Task: estimate the hybrid DFT (HSE06) result for fluorine at the oxygen position next to fluorine at the oxygen position in α-quartz silica (P3_221, #154) (remark: the host may rearrange around F_O(0)).
Answer: binding energy of the complex (neutral defects, positive means attraction) 3.58 eV

Task: estimate the DFT (PBEsol) result for Cd3ZnSeTe3 (Pmm2, #25).
Answer: heat of formation -0.43 eV atom⁻¹

Q: What does DFT (r2SCAN) give for Ba3Nb2O7 (I4/mmm, #139)?
A: The ħω_p,a is 4.0 eV and the plasma energy along the c axis is 0.93 eV.

Task: estimate the DFT (r2SCAN) result for YBiO3 (C2/m, #12).
Answer: E above hull 74 meV atom⁻¹, crystal binding energy relative to isolated atoms 5.51 eV atom⁻¹, theoretical density 7.09 g/cm3 and formation energy per atom including spin-orbit coupling -2.435 eV atom⁻¹

Q: What does DFT (r2SCAN) give for Co3RhSn3Ge3Te6 (R3, #146)?
A: The lattice thermal conductivity along the a axis at 300 K from the Boltzmann transport equation with r2SCAN is 4.88 W m-1 K-1, the κ_L along b at 300 K (r2SCAN, phonon BTE) is 4.88 W m-1 K-1, the κ_ph ∥ c (300 K, BTE, r2SCAN) is 5.28 W m-1 K-1, the κ-weighted median phonon MFP (r2SCAN, BTE, 300 K) is 132.0 nm, the average LTC at 300 K excluding isotope scattering, from r2SCAN Boltzmann transport calculations is 5.11 W m-1 K-1 and the four-phonon contribution to the total scattering rate of heat-carrying phonons at 300 K (BTE, r2SCAN) is 2.9 %.

Task: estimate the SevenNet-0 (machine-learned potential) result for HfZrV2C2N2 (C2/m, #12).
Answer: volume per atom 10.9 Å³ per atom

Q: What does DFT (r2SCAN) give for Al5P3S3 (Pmm2) (at 600 K)?
A: The median mean free path of heat carriers is 60 nm, the median group velocity of heat-carrying phonons is 3.4 km/s and the median lifetime of heat-carrying phonons is 16 ps.

Q: What does r2SCAN+rVV10 give for Cs3PaSe8 (I-42m, #121)?
A: The ⟨V_Bader⟩(Cs) is 38.8 Å3, the ⟨V_Bader⟩(Pa) is 19.4 Å3 and the ⟨V_Bader⟩(Se) is 36.3 Å3.

Task: estimate the OFR2 result for selenium at the nitrogen position (next to 1 Hf and 5 Ti) in HfTi2VN4 (P4mm, #99) (1 out of 16).
Answer: DOS within ~0.4 eV of E_F 0.466 states/eV per atom, spin polarisation near the Fermi level 20.94 %, total spin magnetic moment of the cell 6.536 Bohr magnetons and largest local spin magnetic moment μ_spin 1.498 Bohr magnetons

Task: estimate the r2SCAN+U result for Tl2HgUI6 (P1).
Answer: heat of formation -0.83 eV atom⁻¹

Task: estimate the hybrid DFT (HSE06) result for Tl2Ni2TeO6 (C2/m, #12).
Answer: computed bandgap 1.89 eV

Task: estimate the PET-OMat-S (machine-learned potential) result for Y7Ni2Se2 (Imm2, #44).
Answer: volume per atom 24.6 Å³ per atom